La4RuIr (Cmmm) was studied in r2SCAN, where its energy above hull equals 18 meV/atom, its cohesive energy equals 5.34 eV/atom, its states at Fermi level equals 0.65 per eV per atom, its unenhanced Sommerfeld coefficient equals 9.24 mJ/(mol K²), its density equals 7.14 g/cm³ and its formation energy with spin-orbit coupling equals -0.467 eV/atom.

tetragonal molybdenum monoboride (MoB) (+2.25% shear strain between [110] and [001]) was studied in PBEsol+DMFT, where its electronic heat capacity coefficient γ equals 1.686 mJ/(mol K²). In the lab, unstrained MoB (phase not stated) shows a Sommerfeld coefficient of 2.32 mJ/(mol K²).

Within r2SCAN, La1 Ni1 Pt1 Zn1 (R3m) is found to have an energy above hull of 75 meV/atom, a cohesive energy of 4.62 eV/atom, a states at Fermi level of 0.46 per eV per atom, an unenhanced Sommerfeld coefficient of 4.40 mJ/(mol K²), a density of 9.73 g/cm³ and a formation energy with spin-orbit coupling of -0.674 eV/atom.

Al3 N5 Ni1 Si1 (P$\bar{4}$2m) was studied in PET-MAD, harmonic, on a structure that the potential relaxed and DFT didn't, where its ratio of the lowest phonon gap's upper edge to its lower (1 if there is no gap) by a learned potential equals 1, its zero-point energy by a learned potential equals 98.1 meV per atom and its vibrational entropy at 298 K by a learned potential equals 107 J/(mol K).

Al2 In2 Mo2 Sc1 (Imm2) was studied in PBEsol+DMFT, where its electronic heat capacity coefficient γ equals 9.793 mJ/(mol K²).

Within self-consistent phonons (a learned potential corrected by r2SCAN+rVV10, on DFT's structure as the potential relaxed it when warm), Ag2Mg7Cd4I18Br6 (P312) (temperature: 300) is found to have a vibrational entropy at 300 K by SCPH in a potential corrected to r2SCAN of 1717 J/(mol K), a temperature from which it is stable by SCPH in a potential corrected to r2SCAN of 0.0 K and an anharmonicity σ, without zero-point motion, at 300 K by SCPH in a potential corrected to r2SCAN of 0.35.

Within PBEsol+DMFT, D019 MoCo$_3$ (P6$_3$/mmc) is found to have an electronic heat capacity coefficient γ of 17.748 mJ/(mol K²).

Au5 K1 (P6/mmm) (element: Au) was studied in PBEsol, harmonic, where its ratio of the lowest phonon gap's upper edge to its lower (1 if there is no gap) by PBEsol equals 1, its zero-point energy by PBEsol equals 18.2 meV per atom, its vibrational entropy at 298 K by PBEsol equals 279.0 J/(mol K), its mean frequency of Au's vibrations by PBEsol equals 92 cm⁻¹, its mean force constant of Au by PBEsol equals 120 N/m and its root-mean-square displacement of Au along one axis at 0 K by PBEsol equals 0.0341 Å.